| compound | space group | method | remark | result |
|---|---|---|---|---|
| Al$_3$GaIn$_3$P$_7$ | R3m, no. 160 | DFT (r2SCAN) | - | unit cell volume (hexagonal axes) 949.3 Å³; number of formula units Z 3; volume per atom 22.60 Å³ |
| Nb2IrAl3 | P63/mmc | DFT (r2SCAN) | - | unit cell volume (Z = 2) 185.4 Å³; volume per atom 15.45 Å³ |
| TiHfZrTaSe8 | Cm | rev-vdW-DF2 | - | unit cell volume 558.4 Å³; number of atoms in the cell 24 |
| rock-salt BaTe | - | DFT-PBEsol | - | unit cell volume (Z = 4) 334.7 Å³ |
| Ga$_2$AgPt$_3$ | P4/mmm, no. 123 | GAM | doubtful: it relaxed to a cell whose proportions differ from the given one's by over 8% | unit cell volume 95.01 Å³; number of formula units Z 1 |
| HfCo3B | Pm-3m | MACE-MPA-0 (machine-learned potential) | - | unit cell volume 57.38 Å³; number of formula units Z 1 |
| YTe2 | P4/nmm | DFT (LDA) | - | unit cell volume (Z = 2) 165.7 Å³; volume per atom 27.62 Å³ |
| ZnGaInO$_4$ | R3m, no. 160 | PET-OMAD-S+D3(BJ) (machine-learned potential) | - | unit cell volume (hexagonal axes) 241.8 Å³; number of atoms in the cell 21 |
| WLaSbO$_6$ | P2$_1$/c, no. 14 | DFT-PBEsol | - | unit cell volume 520.2 Å³; number of formula units Z 4; volume per atom 14.45 Å³ |
| Cu2AgSbTe4 | C2/m | MACE-MPA-0 (machine-learned potential) | - | unit cell volume 416.2 Å³; number of atoms in the cell 16 |
| Mn$_2$Sc Laves phase | - | BEEF-vdW | - | unit cell volume 178.3 Å³; number of formula units Z 4; volume per atom 14.86 Å³ |
| V3B4C | P63/mmc | DFT (r2SCAN) | - | unit cell volume 128.8 Å³; number of atoms in the cell 16; volume per atom 8.050 Å³ |